Simulation summary

Calculations on Na<sub>4</sub>HgAs<sub>2</sub> (R-3m) with r2SCAN+rVV10 yield a formation energy from the elements of -0.49 eV/atom. Calculations on Pt<sub>8</sub>Ag (I4/mmm) with HSE06 yield a formation energy from the elements of 0.00 eV/atom. With HSE06, we obtain for ZnBe2S3 (Cmc21) a formation energy from the elements of -1.10 eV/atom. Calculations on Al<sub>2</sub>Si<sub>8</sub>C<sub>9</sub>O (Cm) with r2SCAN+rVV10 yield a formation energy from the elements of -0.50 eV/atom.